DFT-r2SCAN gives CaFeO<sub>3</sub> (Pnma, #62) a lowest optical phonon frequency at Γ of -250 cm^-1 and a maximum zone-center phonon frequency without the nonanalytic correction of 566 cm^-1.
r²SCAN+rVV10 with HSE06 band edges gives Na<sub>Sr</sub> in SrSeO<sub>3</sub> (P2<sub>1</sub>/c, #14) (remark: further charges may be stable) an unpaired-electron count n<sub>unp</sub> at a net charge of 0 of 1 and an unpaired-electron count n<sub>unp</sub> at a net charge of -1 of 0.00.
RPBE predicts that the (1 1 1) facet of Pd<sub>5</sub>Se<sub>8</sub> (F-43m, #216) has an adsorption energy of atomic hydrogen at the GGA-RPBE level of 0.041 eV, a ΔE_CO* (RPBE) of -0.94 eV and a RPBE adsorption energy of H relative to that of CO of 0.98 eV.
DFT-r2SCAN gives La<sub>3</sub>IrC<sub>4</sub> (C2/m, #12) a total DOS at the Fermi energy calculated with SOC of 0.19 per eV per atom and an E<sub>coh</sub> (SOC) of 6.48 eV per atom.
r²SCAN shifted to the HSE06 gap gives Ba<sub>5</sub>Ru<sub>2</sub>O<sub>9</sub>(O<sub>2</sub>) (C2/c, #15) a RI at 589 nm (vibration direction 21° from b) of 2.26, a refractive index n at 21° from [100] (λ = 589 nm) of 2.29 and a principal index of refraction at λ = 589 nm with vibration direction 5° from c of 2.38.
r²SCAN+rVV10 gives CuInAt4 (I-4) an avg. Bader charge (Cu) of 0.28 e, an avg. Bader charge (In) of 0.92 e and an avg. Bader charge (At) of -0.30 e.
HSE06+D3 predicts that LuScTe2BrCl (Pmm2) (-3% biaxial strain in the (001) plane) has a volume of 30.5 A^3/atom.
DFT-r2SCAN predicts that InPt2Tb (P6_3/mmc, no. 194) has a bulk modulus of 135 GPa.
r²SCAN+U gives CsFeP<sub>2</sub>O<sub>7</sub> (P2<sub>1</sub>/c, #14) a distance to the convex hull of 0.0 meV atom⁻¹ and a mass per unit volume of 3.83 g cm⁻³.
DFT-r2SCAN predicts that Sc<sub>4</sub>MgRhIr<sub>2</sub> (R-3m, #166) has a σ<sub>abs</sub>/V for a small spherical nanoparticle in water at λ = 400–700 nm of 19 μm²/μm³ and a σ<sub>abs</sub>/V for a small spherical nanoparticle in water at λ = 700–1350 nm of 4.5 μm²/μm³.
DFT-r2SCAN gives LaFeNi (Imma, #74) a plasma energy ħω_p of 2.28 eV, a root mean square (RMS) electron velocity on the Fermi surface of 2.15 ×10⁵ m/s, an interconnect figure of merit ρλ of 21.7 ×10⁻¹⁶ Ω m², a smallest principal plasma frequency of 1.88 eV, a maximum plasma frequency of 2.67 eV and a resistivity scaling figure of merit ρλ for the best axis of 15.8 ×10⁻¹⁶ Ω m².
DFT-r2SCAN predicts that SrCa<sub>4</sub>Ir (I4/m, #87) has a mass per unit volume of 3.09 g cm⁻³, an E<sub>compound</sub> − E<sub>competing</sub> phases of 50 meV atom⁻¹, a cohesive energy of 3.06 eV per atom and a D(E<sub>F</sub>) of 0.79 per eV per atom.
rVV10 gives YInBr6 (C2) an enthalpy of formation of -1.63 eV per atom.
r²SCAN+rVV10 predicts that RaAg<sub>2</sub>GeS<sub>4</sub> (Ama2, #40) has a theoretical minimum direct band gap of 1.82 eV.
EAM (force field) predicts that CoNi<sub>4</sub>Al<sub>5</sub> (P4/mmm, #123) has a C44 of 66.57 GPa, a Hill-averaged Poisson ratio of 0.391, a v<sub>L</sub> (polycrystal) of 5.130 km s⁻¹, a polycrystalline transverse sound velocity of 2.173 km s⁻¹ and a θ<sub>D</sub> from the mean sound velocity of 308.9 K.
DFT-r2SCAN gives Mg<sub>4</sub>PtSn (C2/c, #15) a N_5d(E<sub>F</sub>) of Pt in states/(eV·Pt atom) of 0.11, a N_5s(E<sub>F</sub>) of Sn in states/(eV·Sn atom) of 0.042 and a N_5p(E<sub>F</sub>) of Sn in states/(eV·Sn atom) of 0.46.
DFT-r2SCAN gives ZrTaCoSi<sub>2</sub> (I-4m2, #119) an enthalpy of formation of -0.46 eV per atom.
the study of adsorption in HSE06 (starting from r²SCAN's structures) gives the (0 0 1) facet of Zn<sub>3</sub>In<sub>2</sub>O<sub>6</sub> (P2<sub>1</sub>/m, #11) (slab: large) an adsorption energy E<sub>ads</sub> of CO calculated with the HSE06 hybrid functional of -0.09 eV.
DFT-r2SCAN predicts that Ag5Au (P4/mmm) has an enthalpy of formation of -0.03 eV per atom.
phonons alone in r²SCAN, at 300 K gives Zr5C4O (R-3m) an electronic mean free path ℓ at T = 300 K from r²SCAN, with any spin–orbit coupling correction included of 2.6 nm and a ρ<sub>ph</sub>(300 K) from r2SCAN with any SOC correction of 64.26 μΩ cm.
r²SCAN+rVV10 gives NaMgAlIrO<sub>6</sub> (R3, #146) a mass per unit volume of 6.04 g cm⁻³, an E<sub>compound</sub> − E<sub>competing</sub> phases of 91 meV atom⁻¹ and a cohesive energy of 5.13 eV per atom.
DFT-r2SCAN gives Zr<sub>2</sub>Pt<sub>3</sub>Si<sub>4</sub> (Cmce, #64) a d<sub>NN</sub>(Pt–Si) of 2.40 Å and a d<sub>NN</sub>(Zr–Si) of 2.88 Å.
DFT-r2SCAN predicts that Ti<sub>2</sub>AlO (P6<sub>3</sub>/mmc, #194) has a magnitude of C<sub>Q</sub>(Al) of 13.0 MHz, a maximum aluminum nuclear quadrupole resonance (NQR) frequency of 3.90 MHz, a main component V<sub>zz</sub> of the EFG tensor at O of -0.42 ×10²¹ V/m², a η of the EFG at O of 0.00, a magnitude of C<sub>Q</sub>(O) of 0.257 MHz and a maximum oxygen nuclear quadrupole resonance (NQR) frequency of 0.077 MHz.
r²SCAN+rVV10 predicts that CdPtCl<sub>6</sub> (P-31c, #163) (absolute temperature 300 K) has a v<sub>median</sub> of heat carriers along the axis of largest κ of 1.2 km s⁻¹ and a median phonon scattering time for heat-carrying modes in the direction of best heat conduction of 14 ps.